Within vdW-DF-C09, AsCuSr in P63/mmc, hexagonal is found to have a unit cell volume (6 atoms) of 130.3 Å³. Al2YZn2 in I4/mmm, tetragonal was studied in DFT-HSE06, where its unit cell volume equals 184.9 Å³, its number of atoms in the cell equals 10 and its volume per atom equals 18.49 Å³. Within vdW-DF2, F5LiO3Zn5 in R3m, rhombohedral is found to have a unit cell volume (hexagonal axes) of 523.7 Å³, a number of formula units Z of 3 and a volume per atom of 12.47 Å³. Within optB86b-vdW, KSnAs in P63mc is found to have a unit cell volume (6 atoms) of 187.9 Å³. Within HSE06+D3, AlTe in P63/mmc, hexagonal is found to have a unit cell volume of 235.8 Å³, a number of atoms in the cell of 8 and a volume per atom of 29.47 Å³. Within MACE-MPA-0 (machine-learned potential), O3PbRu in Pm-3m, cubic is found to have a unit cell volume (5 atoms) of 64.20 Å³. Within DFT-r2SCAN, B2BaRu2 in Fddd, orthorhombic is found to have a unit cell volume (40 atoms) of 639.2 Å³. BaLi4GeSi2 in P4/mmm was studied in SevenNet-0 (machine-learned potential) (remark: doubtful: it relaxed to a cell whose proportions differ from the given one's by over 8%), where its unit cell volume equals 172.5 Å³ and its number of formula units Z equals 1.